First-principles data

Within r2SCAN, TlBe2(BO3)F2 (space group No. 155) is found to have an electric field gradient Vzz at Tl of 7.05 ×10²¹ V/m², a ηQ(Tl) of 0.00, an electric field gradient Vzz at Be of -0.125 ×10²¹ V/m², a ηQ(Be) of 0.00, a modulus of the beryllium nuclear quadrupole coupling e²Qq/h of 0.160 MHz and a highest Be NQR frequency of 0.080 MHz.
ScZr2Zn9 (space group No. 166) was studied in r2SCAN, where its electric field gradient Vzz at Sc equals -0.55 ×10²¹ V/m², its ηQ(Sc) equals 0.00, its modulus of the scandium nuclear quadrupole coupling e²Qq/h equals 2.92 MHz, its highest Sc NQR frequency equals 0.625 MHz, its electric field gradient Vzz at Zr equals 2.42 ×10²¹ V/m² and its ηQ(Zr) equals 0.00.
Within r2SCAN, Sc3NbCo4 (space group No. 139) is found to have an electric field gradient Vzz at Nb of -0.42 ×10²¹ V/m², a ηQ(Nb) of 0.00, a modulus of the niobium nuclear quadrupole coupling e²Qq/h of 3.27 MHz, a highest Nb NQR frequency of 0.545 MHz, an electric field gradient Vzz at Co of 0.28 ×10²¹ V/m² and a ηQ(Co) of 0.84.
Within r2SCAN, KNaYF5 (space group No. 15) is found to have an electric field gradient Vzz at K of 2.75 ×10²¹ V/m², a ηQ(K) of 0.62, a modulus of the potassium nuclear quadrupole coupling e²Qq/h of 4.01 MHz, a highest K NQR frequency of 2.13 MHz, an electric field gradient Vzz at Na of 0.96 ×10²¹ V/m² and a ηQ(Na) of 0.58.
double perovskite Ca2MnWO6 was studied in r2SCAN+U, where its electric field gradient Vzz at Ca equals -2.35 ×10²¹ V/m², its ηQ(Ca) equals 0.43, its modulus of the calcium nuclear quadrupole coupling e²Qq/h equals 2.32 MHz, its highest Ca NQR frequency equals 0.488 MHz, its electric field gradient Vzz at Mn equals -1.01 ×10²¹ V/m² and its ηQ(Mn) equals 0.58.
Within r2SCAN, NbNi4Ag (space group No. 216) is found to have an electric field gradient Vzz at Nb of 0.00 ×10²¹ V/m², an electric field gradient Vzz at Ni of -3.42 ×10²¹ V/m², a ηQ(Ni) of 0.00, a modulus of the nickel nuclear quadrupole coupling e²Qq/h of 13.4 MHz, a highest Ni NQR frequency of 6.71 MHz and an electric field gradient Vzz at Ag of 0.00 ×10²¹ V/m².
Within r2SCAN, Ti4AlCN2 (space group No. 194) is found to have an electric field gradient Vzz at Al of -4.05 ×10²¹ V/m², a ηQ(Al) of 0.00, a modulus of the aluminum nuclear quadrupole coupling e²Qq/h of 14.4 MHz, a highest Al NQR frequency of 4.31 MHz, an electric field gradient Vzz at C of -0.11 ×10²¹ V/m² and a ηQ(C) of 0.00.
Within r2SCAN, SrIn3 (space group Cmcm) is found to have an electric field gradient Vzz at Sr of 0.42 ×10²¹ V/m², a ηQ(Sr) of 0.36, a modulus of the strontium nuclear quadrupole coupling e²Qq/h of 3.07 MHz and a highest Sr NQR frequency of 0.506 MHz.
Within r2SCAN, Zr4AlC2Bi (space group No. 187) is found to have an electric field gradient Vzz at Bi of -55.6 ×10²¹ V/m², a ηQ(Bi) of 0.00, a modulus of the bismuth nuclear quadrupole coupling e²Qq/h of 568 MHz and a highest Bi NQR frequency of 94.6 MHz.
Within r2SCAN, Eu3BiV4O16 (space group No. 21) is found to have an electric field gradient Vzz at Bi of 7.56 ×10²¹ V/m², a ηQ(Bi) of 0.00, a modulus of the bismuth nuclear quadrupole coupling e²Qq/h of 77.1 MHz and a highest Bi NQR frequency of 12.8 MHz.
BaInSn (space group No. 44) was studied in r2SCAN, where its electric field gradient Vzz at In equals 3.46 ×10²¹ V/m², its ηQ(In) equals 0.10, its modulus of the indium nuclear quadrupole coupling e²Qq/h equals 64.7 MHz, its highest In NQR frequency equals 10.8 MHz, its electric field gradient Vzz at Sn equals -16.1 ×10²¹ V/m² and its ηQ(Sn) equals 0.20.
Na2YAcF8 (space group No. 119) was studied in r2SCAN, where its electric field gradient Vzz at Y equals 0.134 ×10²¹ V/m², its ηQ(Y) equals 0.00, its electric field gradient Vzz at Ac equals -10.8 ×10²¹ V/m², its ηQ(Ac) equals 0.00, its electric field gradient Vzz at F equals 2.14 ×10²¹ V/m² and its ηQ(F) equals 0.26.
Within r2SCAN+rVV10, Ba6Sn2NS (space group Fm-3m) is found to have an electric field gradient Vzz at Ba of -24.3 ×10²¹ V/m², a ηQ(Ba) of 0.00, a modulus of the barium nuclear quadrupole coupling e²Qq/h of 139 MHz, a highest Ba NQR frequency of 69.3 MHz, an electric field gradient Vzz at Sn of 0.00 ×10²¹ V/m² and an electric field gradient Vzz at N of 0.00 ×10²¹ V/m².
Within r2SCAN, Na2CO3 (space group P63/mmc) is found to have an electric field gradient Vzz at C of 3.22 ×10²¹ V/m², a ηQ(C) of 0.00, an electric field gradient Vzz at O of -11.9 ×10²¹ V/m², a ηQ(O) of 0.96, a modulus of the oxygen nuclear quadrupole coupling e²Qq/h of 7.39 MHz and a highest O NQR frequency of 1.97 MHz.
C10H23NOZn (space group No. 2) was studied in r2SCAN+rVV10, where its electric field gradient Vzz at N equals -9.38 ×10²¹ V/m², its ηQ(N) equals 0.03, its modulus of the nitrogen nuclear quadrupole coupling e²Qq/h equals 4.64 MHz, its highest N NQR frequency equals 3.51 MHz, its electric field gradient Vzz at Zn equals -13.3 ×10²¹ V/m² and its ηQ(Zn) equals 0.22.
Within r2SCAN, RhIr2Pd (space group No. 166) is found to have an electric field gradient Vzz at Rh of 1.81 ×10²¹ V/m², a ηQ(Rh) of 0.00, an electric field gradient Vzz at Pd of 2.59 ×10²¹ V/m², a ηQ(Pd) of 0.00, a modulus of the palladium nuclear quadrupole coupling e²Qq/h of 41.3 MHz and a highest Pd NQR frequency of 12.4 MHz.
LaSb3Se6 (space group P21/m) was studied in r2SCAN+rVV10, where its electric field gradient Vzz at La equals -3.54 ×10²¹ V/m², its ηQ(La) equals 0.05, its modulus of the lanthanum nuclear quadrupole coupling e²Qq/h equals 17.6 MHz and its highest La NQR frequency equals 3.78 MHz.
Within r2SCAN+rVV10, BaSrPdSi (space group R3m) is found to have an electric field gradient Vzz at Ba of -7.21 ×10²¹ V/m², a ηQ(Ba) of 0.00, a modulus of the barium nuclear quadrupole coupling e²Qq/h of 41.1 MHz, a highest Ba NQR frequency of 20.6 MHz, an electric field gradient Vzz at Sr of 0.09 ×10²¹ V/m² and a ηQ(Sr) of 0.00.
Within r2SCAN, Pd7InS2 (space group No. 139) is found to have an electric field gradient Vzz at In of -1.30 ×10²¹ V/m², a ηQ(In) of 0.00, a modulus of the indium nuclear quadrupole coupling e²Qq/h of 24.3 MHz, a highest In NQR frequency of 4.05 MHz, an electric field gradient Vzz at S of 0.75 ×10²¹ V/m² and a ηQ(S) of 0.00.
Cu10Al3 (space group No. 176) was studied in r2SCAN, where its electric field gradient Vzz at Al equals -0.18 ×10²¹ V/m², its ηQ(Al) equals 0.81, its modulus of the aluminum nuclear quadrupole coupling e²Qq/h equals 0.640 MHz and its highest Al NQR frequency equals 0.175 MHz.
Within r2SCAN, Cu2PdSn (space group No. 59) is found to have an electric field gradient Vzz at Cu of 1.25 ×10²¹ V/m², a ηQ(Cu) of 0.90, a modulus of the copper nuclear quadrupole coupling e²Qq/h of 6.64 MHz, a highest Cu NQR frequency of 3.74 MHz, an electric field gradient Vzz at Pd of -3.22 ×10²¹ V/m² and a ηQ(Pd) of 0.34.
Fr2RbVF6 (space group No. 166) was studied in r2SCAN+U, where its electric field gradient Vzz at V equals 8.51 ×10²¹ V/m², its ηQ(V) equals 0.00, its modulus of the vanadium nuclear quadrupole coupling e²Qq/h equals 10.7 MHz, its highest V NQR frequency equals 2.29 MHz, its electric field gradient Vzz at F equals 5.12 ×10²¹ V/m² and its ηQ(F) equals 0.37.
PuPt2GeH (space group No. 63) was studied in r2SCAN, where its electric field gradient Vzz at Ge equals -1.31 ×10²¹ V/m², its modulus of the germanium nuclear quadrupole coupling e²Qq/h equals 6.22 MHz, its highest Ge NQR frequency equals 0.955 MHz, its electric field gradient Vzz at H equals 0.97 ×10²¹ V/m² and its ηQ(H) equals 0.01.
K2Ag3F8 (space group No. 123) was studied in r2SCAN, where its electric field gradient Vzz at K equals -0.09 ×10²¹ V/m², its ηQ(K) equals 0.00, its modulus of the potassium nuclear quadrupole coupling e²Qq/h equals 0.138 MHz and its highest K NQR frequency equals 0.069 MHz.
Within r2SCAN, Zr2AuIn (space group I4/mmm) is found to have an electric field gradient Vzz at Zr of 2.69 ×10²¹ V/m², a ηQ(Zr) of 0.05, a modulus of the zirconium nuclear quadrupole coupling e²Qq/h of 11.4 MHz, a highest Zr NQR frequency of 3.43 MHz, an electric field gradient Vzz at In of -16.7 ×10²¹ V/m² and a ηQ(In) of 0.00.
CsMg4Mn6O15 (space group No. 229) was studied in r2SCAN+U, where its electric field gradient Vzz at Cs equals 0.00 ×10²¹ V/m², its electric field gradient Vzz at Mg equals 1.08 ×10²¹ V/m², its ηQ(Mg) equals 0.00, its modulus of the magnesium nuclear quadrupole coupling e²Qq/h equals 5.18 MHz, its highest Mg NQR frequency equals 1.55 MHz and its electric field gradient Vzz at Mn equals 2.14 ×10²¹ V/m².
Within r2SCAN+rVV10, Sn3WO6 (space group No. 15) is found to have an electric field gradient Vzz at W of 24.5 ×10²¹ V/m² and a ηQ(W) of 0.12.
Y12Co5Bi (space group No. 71) was studied in r2SCAN, where its electric field gradient Vzz at Bi equals 7.17 ×10²¹ V/m², its ηQ(Bi) equals 0.34, its modulus of the bismuth nuclear quadrupole coupling e²Qq/h equals 73.2 MHz and its highest Bi NQR frequency equals 12.1 MHz.
La3Ni3Bi (space group No. 176) was studied in r2SCAN, where its electric field gradient Vzz at La equals 8.43 ×10²¹ V/m², its ηQ(La) equals 0.98, its modulus of the lanthanum nuclear quadrupole coupling e²Qq/h equals 42.0 MHz, its highest La NQR frequency equals 8.06 MHz, its electric field gradient Vzz at Ni equals -2.88 ×10²¹ V/m² and its ηQ(Ni) equals 0.47.
AgRuSbO6 (space group No. 15) was studied in r2SCAN, where its electric field gradient Vzz at Ag equals -9.64 ×10²¹ V/m², its ηQ(Ag) equals 0.42, its electric field gradient Vzz at Ru equals 2.57 ×10²¹ V/m², its ηQ(Ru) equals 0.63, its modulus of the ruthenium nuclear quadrupole coupling e²Qq/h equals 28.6 MHz and its highest Ru NQR frequency equals 8.05 MHz.
Within r2SCAN, Pd9Ga2Sn (space group No. 123) is found to have an electric field gradient Vzz at Ga of -0.02 ×10²¹ V/m², an electric field gradient Vzz at Sn of 0.62 ×10²¹ V/m² and a ηQ(Sn) of 0.00.
Within r2SCAN+rVV10, PaBr11 (space group No. 2) is found to have an electric field gradient Vzz at Pa of 16.7 ×10²¹ V/m² and a ηQ(Pa) of 0.12.